First-principles data

compound; symmetry; method; remark; result
InPdSc₂; P4/mmm, no. 123; r2SCAN; -; "energy above the hull (EAH) 29 meV per atom; cohesive energy per atom 4.36 eV/atom; density of states at the Fermi level 0.60 per eV per atom; Sommerfeld parameter γ from the bare DOS at E_F 5.68 mJ/(mol K²); density ρ 6.39 g/cm3"
B₂C₂Ca; I4/mcm, no. 140; r2SCAN; -; "wavenumber of the lowest-lying optical phonon at the Brillouin zone centre (negative if imaginary) 210.5 1/cm; mean linear thermal expansivity at 300 K 6.539 ppm/K; mode-averaged Grüneisen parameter at T = 300 K 1.031; Cp (300 K) 68.30 J/(mol K); 298.15 K entropy 53.45 J/(mol K)"
BBa₃O₃P; P6₃/mmc, no. 194; r2SCAN; -; "heat capacity at 50 K and constant volume 57.6 J/(mol K); heat capacity at 100 K and constant volume 105.6 J/(mol K); heat capacity at 200 K and constant volume 141.6 J/(mol K); heat capacity at 298 K and constant volume 158.4 J/(mol K); heat capacity at 600 K and constant volume 182.4 J/(mol K); heat capacity at 1000 K and constant volume 192.8 J/(mol K)"
MnRu; Pnma, no. 62; r2SCAN; -; "energy above the hull (EAH) 49 meV per atom; cohesive energy per atom 4.84 eV/atom; density of states at the Fermi level 0.95 per eV per atom; Sommerfeld parameter γ from the bare DOS at E_F 4.50 mJ/(mol K²); density ρ 9.62 g/cm3"
Sc₂Se₂Te; Immm, no. 71; r2SCAN; -; "wavenumber of the lowest-lying optical phonon at the Brillouin zone centre (negative if imaginary) 52.98 1/cm; mean linear thermal expansivity at 300 K 11.04 ppm/K; mode-averaged Grüneisen parameter at T = 300 K 1.025; Cp (300 K) 119.70 J/(mol K); 298.15 K entropy 184.60 J/(mol K)"
AlMn₃Rh₄; Pmmm, no. 47; r2SCAN; -; "energy above the hull (EAH) 0.0 meV per atom; cohesive energy per atom 5.02 eV/atom; density of states at the Fermi level 0.47 per eV per atom; Sommerfeld parameter γ from the bare DOS at E_F 8.80 mJ/(mol K²); density ρ 9.09 g/cm3"
amorphous Fe-B-Ni-Nb (20 at.% B, 18 at.% Ni and 11 at.% Nb, balance Fe); -; r2SCAN; a learned potential made the glass; "vibrational entropy (300 K) 3.09 k_B per atom; phonon zero-point energy 47.5 meV per atom"
Ba₃P₃Zr; Cmce, no. 64; r2SCAN+rVV10; -; "energy above the hull (EAH) 73 meV per atom; cohesive energy per atom 4.60 eV/atom; density of states at the Fermi level 0.14 per eV per atom; Sommerfeld parameter γ from the bare DOS at E_F 2.31 mJ/(mol K²); density ρ 4.41 g/cm3"